Simulation summary

orthorhombic Cs2CaIBr3 (space group Immm) | r²SCAN+rVV10 shifted to the HSE06 gap | photon energy hν at the 1 per micron onset of direct absorption: 5.47 eV | calculated absorption onset relative to the band gap: 0.21 eV | photon energy hν at the 10 per micron onset of direct absorption: 5.99 eV | linear absorption coefficient (direct transitions, 589 nm): 0.00 per μm | ideal PCE at 0.5 μm absorber thickness (direct transitions only): 0.0 %
monoclinic C8H16N2O2 (space group P2_1/c) | r²SCAN+rVV10 shifted to the HSE06 gap | photon energy hν at the 1 per micron onset of direct absorption: 5.53 eV | calculated absorption onset relative to the band gap: 0.00 eV | photon energy hν at the 10 per micron onset of direct absorption: 5.53 eV | linear absorption coefficient (direct transitions, 589 nm): 0.00 per μm | ideal PCE at 0.5 μm absorber thickness (direct transitions only): 0.0 %
monoclinic KCrP2SeS6 (space group C2) | r²SCAN+rVV10 shifted to the HSE06 gap | photon energy hν at the 1 per micron onset of direct absorption: 3.04 eV | calculated absorption onset relative to the band gap: 0.00 eV | photon energy hν at the 10 per micron onset of direct absorption: 3.42 eV | linear absorption coefficient (direct transitions, 589 nm): 0.00 per μm | ideal PCE at 0.5 μm absorber thickness (direct transitions only): 3.9 %
monoclinic Mg(HSO4)2·H2O (space group P2_1/c) | r²SCAN+rVV10 shifted to the HSE06 gap | photon energy hν at the 1 per micron onset of direct absorption: 9.22 eV | calculated absorption onset relative to the band gap: 1.15 eV | photon energy hν at the 10 per micron onset of direct absorption: 9.92 eV | linear absorption coefficient (direct transitions, 589 nm): 0.00 per μm | ideal PCE at 0.5 μm absorber thickness (direct transitions only): 0.0 %
tetragonal CoFeAlO4 (space group P4_122) | r²SCAN+U shifted to the HSE06 gap | photon energy hν at the 1 per micron onset of direct absorption: 3.49 eV | calculated absorption onset relative to the band gap: 0.93 eV | photon energy hν at the 10 per micron onset of direct absorption: 3.85 eV | linear absorption coefficient (direct transitions, 589 nm): 0.00 per μm | ideal PCE at 0.5 μm absorber thickness (direct transitions only): 1.0 %
monoclinic hafnyl sulfate (space group C2/c) | r²SCAN shifted to the HSE06 gap | photon energy hν at the 1 per micron onset of direct absorption: 6.49 eV | calculated absorption onset relative to the band gap: 0.13 eV | photon energy hν at the 10 per micron onset of direct absorption: 6.79 eV | linear absorption coefficient (direct transitions, 589 nm): 0.00 per μm | ideal PCE at 0.5 μm absorber thickness (direct transitions only): 0.0 %
tetragonal Li6CrCl8 (space group I4/mmm) | r²SCAN+U shifted to the HSE06 gap | photon energy hν at the 1 per micron onset of direct absorption: 3.06 eV | calculated absorption onset relative to the band gap: 0.13 eV | photon energy hν at the 10 per micron onset of direct absorption: 6.87 eV | linear absorption coefficient (direct transitions, 589 nm): 0.00 per μm | ideal PCE at 0.5 μm absorber thickness (direct transitions only): 2.1 %
monoclinic Tl2ThI2Br4 (space group C2/m) | r²SCAN shifted to the HSE06 gap with spin–orbit coupling | photon energy hν at the 1 per micron onset of direct absorption: 4.04 eV | calculated absorption onset relative to the band gap: 0.12 eV | photon energy hν at the 10 per micron onset of direct absorption: 4.21 eV | linear absorption coefficient (direct transitions, 589 nm): 0.00 per μm | ideal PCE at 0.5 μm absorber thickness (direct transitions only): 0.0 %
RbK2Br3 (space group P-3m1) | r²SCAN+rVV10 shifted to the HSE06 gap | photon energy hν at the 1 per micron onset of direct absorption: 5.62 eV | calculated absorption onset relative to the band gap: 0.01 eV | photon energy hν at the 10 per micron onset of direct absorption: 6.43 eV | linear absorption coefficient (direct transitions, 589 nm): 0.00 per μm | ideal PCE at 0.5 μm absorber thickness (direct transitions only): 0.0 %
trigonal Rb3Am(PO4)2 (space group P-3m1) | r²SCAN shifted to the HSE06 gap | photon energy hν at the 1 per micron onset of direct absorption: 5.20 eV | calculated absorption onset relative to the band gap: 1.69 eV | photon energy hν at the 10 per micron onset of direct absorption: 5.27 eV | linear absorption coefficient (direct transitions, 589 nm): 0.00 per μm | ideal PCE at 0.5 μm absorber thickness (direct transitions only): 0.1 %
MnICl (space group P21/m) | r²SCAN+U+rVV10 shifted to the HSE06 gap | photon energy hν at the 1 per micron onset of direct absorption: 4.16 eV | calculated absorption onset relative to the band gap: 0.52 eV | photon energy hν at the 10 per micron onset of direct absorption: 4.48 eV | linear absorption coefficient (direct transitions, 589 nm): 0.00 per μm | ideal PCE at 0.5 μm absorber thickness (direct transitions only): 0.0 %
monoclinic SrCaMnGaO5 (space group C2) | r²SCAN+U shifted to the HSE06 gap | photon energy hν at the 1 per micron onset of direct absorption: 3.15 eV | calculated absorption onset relative to the band gap: 0.39 eV | photon energy hν at the 10 per micron onset of direct absorption: 4.29 eV | linear absorption coefficient (direct transitions, 589 nm): 0.00 per μm | ideal PCE at 0.5 μm absorber thickness (direct transitions only): 2.8 %
Tl2PaF7 (space group C2/c) | r²SCAN shifted to the HSE06 gap | photon energy hν at the 1 per micron onset of direct absorption: 4.57 eV | calculated absorption onset relative to the band gap: 0.13 eV | photon energy hν at the 10 per micron onset of direct absorption: 4.70 eV | linear absorption coefficient (direct transitions, 589 nm): 0.00 per μm | ideal PCE at 0.5 μm absorber thickness (direct transitions only): 0.0 %
orthorhombic Cs2PbO3 (space group Cmcm) | r²SCAN shifted to the HSE06 gap | photon energy hν at the 1 per micron onset of direct absorption: 2.98 eV | calculated absorption onset relative to the band gap: 0.11 eV | photon energy hν at the 10 per micron onset of direct absorption: 3.49 eV | linear absorption coefficient (direct transitions, 589 nm): 0.00 per μm | ideal PCE at 0.5 μm absorber thickness (direct transitions only): 4.7 %
orthorhombic LiNd4AuO8 (space group Cmmm) | r²SCAN shifted to the HSE06 gap (remark: 4f levels left out) | photon energy hν at the 1 per micron onset of direct absorption: 4.26 eV | calculated absorption onset relative to the band gap: 0.80 eV | photon energy hν at the 10 per micron onset of direct absorption: 4.99 eV | linear absorption coefficient (direct transitions, 589 nm): 0.00 per μm | ideal PCE at 0.5 μm absorber thickness (direct transitions only): 0.2 %
Li2PbMnF6 (space group R3) | r²SCAN+U shifted to the HSE06 gap | photon energy hν at the 1 per micron onset of direct absorption: 5.67 eV | calculated absorption onset relative to the band gap: 0.38 eV | photon energy hν at the 10 per micron onset of direct absorption: 6.24 eV | linear absorption coefficient (direct transitions, 589 nm): 0.00 per μm | ideal PCE at 0.5 μm absorber thickness (direct transitions only): 0.0 %